Computed values

- wurtz-stannite Ag2CdSiS4: r²SCAN temperature coefficient of the valence band edge at 300 K (fixed lattice) 0.18 meV/K, VBM ZPR (fixed lattice) 54 meV, fixed-lattice ΔE_VBM(300 K) 89 meV
- CdGeN2 [Pna21]: r²SCAN fixed-lattice dE_CBM/dT at 300 K -0.10 meV/K, zero-point renormalization of the conduction band minimum at fixed lattice parameters -56 meV, fixed-lattice ΔE_CBM(300 K) -71 meV
- beta-InSe [P63/mmc]: r²SCAN temperature coefficient of the valence band edge at 300 K (fixed lattice) 0.08 meV/K, VBM ZPR (fixed lattice) 21 meV, fixed-lattice ΔE_VBM(300 K) 38 meV
- CaY2O4 [Fd-3m, No. 227]: r²SCAN fixed-lattice dE_CBM/dT at 300 K -0.13 meV/K, zero-point renormalization of the conduction band minimum at fixed lattice parameters -175 meV, fixed-lattice ΔE_CBM(300 K) -189 meV
- ordered Ga0.25Al0.75Sb [P-43m, No. 215]: r²SCAN temperature coefficient of the valence band edge at 300 K (fixed lattice) 0.16 meV/K, VBM ZPR (fixed lattice) 22 meV, fixed-lattice ΔE_VBM(300 K) 57 meV
- chalcopyrite In0.5Ga0.5P [I-42d, No. 122]: r²SCAN temperature coefficient of the valence band edge at 300 K (fixed lattice) 0.12 meV/K, VBM ZPR (fixed lattice) 28 meV, fixed-lattice ΔE_VBM(300 K) 53 meV